compound; symmetry; system; theory; remark; result
orthorhombic Ba₃SiI₂; Immm, No. 71; -; DFT (PBEsol); -; density of states within about 0.2 eV of the Fermi level 0.361 states/eV per atom
trigonal ZrV₃In₂C₂; P3m1, No. 156; -; r2SCAN meta-GGA; -; density of states within about 0.2 eV of the Fermi level 0.661 states/eV per atom
AgPt2Si; C2/m; -; r2SCAN meta-GGA; -; density of states within about 0.2 eV of the Fermi level 0.302 states/eV per atom
hexagonal Ca₃PdAl₃Ge₂(101̄0) surface; P6̄2m, No. 189; film 18.0 angstroms in thickness; r2SCAN+SOC; -; density of states within about 0.2 eV of the Fermi level 0.480 states/eV per atom
orthorhombic ZrPt₄Pd(010) surface; Cmcm, No. 63; film 17.8 angstroms in thickness; DFT-LDA; -; density of states within about 0.2 eV of the Fermi level 0.723 states/eV per atom
tetragonal Pt₃Ag₂(101) surface; I4/mmm, No. 139; film 8.3 angstroms in thickness; r2SCAN meta-GGA; -; density of states within about 0.2 eV of the Fermi level 0.776 states/eV per atom
trigonal NbVW; P3̄m1, No. 164; shear strain of +3.6% between the [0001] and [11̄00] directions; DFT-LDA; -; "density of states within about 0.2 eV of the Fermi level 1.098 states/eV per atom; energy relative to the unstrained cell 4.096 meV/atom; shear stress 2.603 GPa"
orthorhombic Cr₃Fe; Cmcm, No. 63; -2.4% (001) biaxial strain; MVS; doubtful: the cells may be in different spin or electronic states, so their differences needn't come from the stated change; density of states within about 0.2 eV of the Fermi level 0.861 states/eV per atom
Ti2Se3; R-3m; -; r2SCAN+rVV10; -; density of states within about 0.2 eV of the Fermi level 0.831 states/eV per atom
hexagonal Fe₆CGe₂; P6̄2m, No. 189; -; r2SCAN meta-GGA; -; "density of states within about 0.2 eV of the Fermi level 0.416 states/eV per atom; spin polarisation near the Fermi level -44.16 %; shear modulus (Hill average) 76.33 GPa; Young's modulus (Hill average) 201.9 GPa; elastic constant C11 268.8 GPa; elastic constant C12 163.9 GPa"
hexagonal FeCN₂(112̄0) surface; P6₃/mmc, No. 194; film 7.6 angstroms in thickness; DFT (PBEsol); not the ground state; "density of states within about 0.2 eV of the Fermi level 0.531 states/eV per atom; spin polarisation near the Fermi level -42.61 %; largest spin moment on one atom 3.238 μB"
hcp Ag; -; shear strain of +0.75% between the [112̄0] and [0001] directions; SCC-DFTB (tight binding); -; "density of states within about 0.2 eV of the Fermi level 0.344 states/eV per atom; mean Fermi velocity 11.45 10⁵ m/s; energy relative to the unstrained cell 0.001 meV/atom; shear stress 0.051 GPa"
trigonal Ga₂Al₂N₃As; P3m1, No. 156; +3% (0001) biaxial strain; HSE06 hybrid DFT; -; "density of states within about 0.2 eV of the Fermi level 0.056 states/eV per atom; energy relative to the unstrained cell 20.84 meV/atom; mean in-plane stress, positive in tension 7.878 GPa"
tetragonal MgLa₂CoCd; P4/mmm, No. 123; -; DFT (PBEsol); -; density of states within about 0.2 eV of the Fermi level 0.857 states/eV per atom
tetragonal HfGa₂Al₃; P4̄m2, No. 115; -; DFT (PBEsol); -; density of states within about 0.2 eV of the Fermi level 0.386 states/eV per atom
cubic ordered Ti₀.₅Hf₀.₅Cr₂; F4̄3m, No. 216; -; MS-PBEl; -; density of states within about 0.2 eV of the Fermi level 0.568 states/eV per atom
monoclinic SnMoSe₃Te; Pm, No. 6; ultrathin sheet, 2 layers thick; HSE06 hybrid DFT; -; density of states within about 0.2 eV of the Fermi level 0.203 states/eV per atom
Hf2CoMg; F-43m; -; HSE06 hybrid DFT; -; "density of states within about 0.2 eV of the Fermi level 0.260 states/eV per atom; spin polarisation near the Fermi level 79.58 %; largest spin moment on one atom 1.737 μB"
cubic ZrZn₃; Pm3̄m, No. 221; -; rev-vdW-DF2; -; "density of states within about 0.2 eV of the Fermi level 0.659 states/eV per atom; mean Fermi velocity 4.275 10⁵ m/s"
rhombohedral SrRh₂Zn(112̄0) surface; R3̄m, No. 166; film 10.9 angstroms in thickness; r2SCAN meta-GGA; -; density of states within about 0.2 eV of the Fermi level 0.829 states/eV per atom
tetragonal ScZrTi₂P₂; I4mm, No. 107; -; rev-vdW-DF2; -; density of states within about 0.2 eV of the Fermi level 0.718 states/eV per atom
rhombohedral MgSrF₂; R3̄m, No. 166; -; DFT-LDA; -; "density of states within about 0.2 eV of the Fermi level 0.268 states/eV per atom; mean Fermi velocity 5.892 10⁵ m/s; shear modulus (Hill average) 18.86 GPa; Young's modulus (Hill average) 50.58 GPa; elastic constant C11 69.49 GPa; elastic constant C12 43.48 GPa"
Hf7Mo; I4/mmm; -; DFT (PBEsol); -; density of states within about 0.2 eV of the Fermi level 1.462 states/eV per atom
tetragonal Ca₂AgAl₇; P4̄m2, No. 115; in the La₂AgAl₇ lattice; WC; -; density of states within about 0.2 eV of the Fermi level 0.276 states/eV per atom
tetragonal Mo₄IrRhCu₂; P4/mmm, No. 123; (001)-plane biaxial strain: -4.5%, cell clamped out of plane; DFT (PBEsol); -; "density of states within about 0.2 eV of the Fermi level 0.946 states/eV per atom; energy relative to the unstrained cell 120.0 meV/atom; mean in-plane stress, positive in tension -34.67 GPa"
PdPtNiTe6; P312; -; BLYP; -; density of states within about 0.2 eV of the Fermi level 0.458 states/eV per atom
orthorhombic Y₂PbSi; Amm2, No. 38; -; HSE12; -; "density of states within about 0.2 eV of the Fermi level 0.352 states/eV per atom; mean Fermi velocity 6.830 10⁵ m/s"
monoclinic ordered GaAsSe₁.₅Te₁.₅; P2/m, No. 10; in the Ga₂Sb₂Se₃Te₃ lattice; rVV10; -; "density of states within about 0.2 eV of the Fermi level 0.442 states/eV per atom; shear modulus (Hill average) 10.28 GPa; Young's modulus (Hill average) 26.25 GPa; Poisson's ratio (Hill average) 0.277; longitudinal speed of sound in a polycrystal 2.511 km/s; transverse speed of sound in a polycrystal 1.396 km/s"
orthorhombic NbV₃Mo₂Si₂; Pmm2, No. 25; +1.5% axial strain along [010] at fixed cross-section; HSE06 hybrid DFT; -; "density of states within about 0.2 eV of the Fermi level 0.309 states/eV per atom; energy relative to the unstrained cell 4.252 meV/atom; uniaxial stress, positive in tension 6.434 GPa"
Zn3Al; R-3m; on the lattice of Au3Al; r2SCAN meta-GGA; doubtful; "density of states within about 0.2 eV of the Fermi level 0.324 states/eV per atom; mean Fermi velocity 10.89 10⁵ m/s"
rhombohedral TaRu₃(0001) surface; R3̄m, No. 166; film 8.8 angstroms in thickness; DFT (PBEsol); -; density of states within about 0.2 eV of the Fermi level 0.899 states/eV per atom
cubic RuRh₃(111) surface; Pm3̄m, No. 221; film 8.7 angstroms in thickness; DFT (PBEsol); doubtful; density of states within about 0.2 eV of the Fermi level 1.341 states/eV per atom